Computed values

At the HSE06 level, intermetallic RhCu2 in P-3m1 shows a density of states N(E) averaged over approximately EF ± 0.2 eV of 0.514 states/eV per atom and a Fermi velocity averaged over the Fermi surface of 5.915 10⁵ m/s.

According to r2SCAN, intermetallic TaNb5 in Cmmm has a density of states N(E) averaged over approximately EF ± 0.2 eV of 1.383 states/eV per atom.

According to LDA, ZrTi2B6 in R-3m (on the lattice of Ti2GaB6) has a density of states N(E) averaged over approximately EF ± 0.2 eV of 0.131 states/eV per atom.

According to LDA, the strontium zinc phosphide SrZn2P in I-4m2 has a density of states N(E) averaged over approximately EF ± 0.2 eV of 0.352 states/eV per atom and a Fermi velocity averaged over the Fermi surface of 5.602 10⁵ m/s.

At the HSE12s level, Mg2B in C2/m shows a density of states N(E) averaged over approximately EF ± 0.2 eV of 0.276 states/eV per atom.

According to PBEsol+U, EuRh2 in Fd-3m (-3.6% biaxial strain in the (001) plane, other dimensions held) has a density of states N(E) averaged over approximately EF ± 0.2 eV of 1.288 states/eV per atom, a spin polarization P close to the Fermi level of 46.26 % and a maximum site-projected spin moment of 6.682 μ_B.

According to WC, intermetallic NbCoCu4 in F-43m has a density of states N(E) averaged over approximately EF ± 0.2 eV of 0.418 states/eV per atom.

At the r2SCAN level, the titanium vanadium carbide TiVC in P21/m shows a density of states N(E) averaged over approximately EF ± 0.2 eV of 0.732 states/eV per atom, a free-carrier plasma energy averaged over all directions of 3.379 eV and a direction-averaged resistivity scaling figure of merit (ρ0λ) of 12.16 10⁻¹⁶ Ω m².

According to vdW-DF3-opt1, Pt5InP in P4/mmm has a density of states N(E) averaged over approximately EF ± 0.2 eV of 0.180 states/eV per atom.

At the HSEsol level, intermetallic TaWCr2 in Fm-3m shows a density of states N(E) averaged over approximately EF ± 0.2 eV of 0.532 states/eV per atom and a Fermi velocity averaged over the Fermi surface of 5.831 10⁵ m/s.

According to PBEsol, B2 CoFe in Pm-3m has a density of states N(E) averaged over approximately EF ± 0.2 eV of 0.825 states/eV per atom, a Fermi velocity averaged over the Fermi surface of 3.618 10⁵ m/s, a spin polarization P close to the Fermi level of -62.20 % and a maximum site-projected spin moment of 2.715 μ_B. In the lab, it shows an ordered moment of 2.9 μB (for Fe).

At the PBEsol level, HfZr3NbN5 in Imm2 shows a density of states N(E) averaged over approximately EF ± 0.2 eV of 0.352 states/eV per atom.

At the r2SCAN level, VMo in Cmmm shows a density of states N(E) averaged over approximately EF ± 0.2 eV of 0.875 states/eV per atom, a Fermi velocity averaged over the Fermi surface of 5.199 10⁵ m/s, a Hill shear modulus of 71.42 GPa, an isotropic Young's modulus in the Voigt–Reuss–Hill (VRH) scheme of 194.5 GPa, a Poisson's ratio from the Hill-averaged bulk and shear moduli of 0.362 and a polycrystalline longitudinal elastic wave velocity vl of 6.250 km/s.

According to LDA, Cu2VS4 in P-42m has a density of states N(E) averaged over approximately EF ± 0.2 eV of 0.723 states/eV per atom.

At the PBEsol level, Sn4Co2PdNi in Amm2 shows a density of states N(E) averaged over approximately EF ± 0.2 eV of 0.596 states/eV per atom.

At the r2SCAN+SOC level, intermetallic CaLaIrCu in P3m1 shows a density of states N(E) averaged over approximately EF ± 0.2 eV of 0.567 states/eV per atom and a Fermi velocity averaged over the Fermi surface of 4.174 10⁵ m/s.

At the WC level, the magnesium yttrium scandium arsenide MgY2ScAs in P4/mmm shows a density of states N(E) averaged over approximately EF ± 0.2 eV of 1.207 states/eV per atom.

According to SG4, intermetallic BaRhZn2 in R3m has a density of states N(E) averaged over approximately EF ± 0.2 eV of 0.518 states/eV per atom and a Fermi velocity averaged over the Fermi surface of 4.132 10⁵ m/s.

At the HSE06 level, the tantalum zirconium vanadium nitride Ta2Zr2VN5 in P-6m2 shows a density of states N(E) averaged over approximately EF ± 0.2 eV of 0.321 states/eV per atom.

At the r2SCAN level, intermetallic Pd4In3Sn3 in P3m1 (remark: doubtful) shows a density of states N(E) averaged over approximately EF ± 0.2 eV of 0.340 states/eV per atom.

According to mBEEF, iron monoboride in P-6m2 (+1.5% uniaxial strain along [1-100]) has a density of states N(E) averaged over approximately EF ± 0.2 eV of 0.405 states/eV per atom, a Fermi velocity averaged over the Fermi surface of 3.901 10⁵ m/s, an E(ε) − E(0) of 2.147 meV atom⁻¹ and an applied uniaxial stress (σ > 0 for tension) of 5.955 GPa.

According to PBEsol, Ga4NSb3 in Pmm2 has a density of states N(E) averaged over approximately EF ± 0.2 eV of 0.126 states/eV per atom.

At the r2SCAN level, intermetallic TiV2 in Fd-3m shows a density of states N(E) averaged over approximately EF ± 0.2 eV of 2.699 states/eV per atom.

At the rVV10 level, the tin germanide SnGe2 in P-3m1 (+0.5% biaxial strain in the (0001) plane) shows a density of states N(E) averaged over approximately EF ± 0.2 eV of 0.067 states/eV per atom.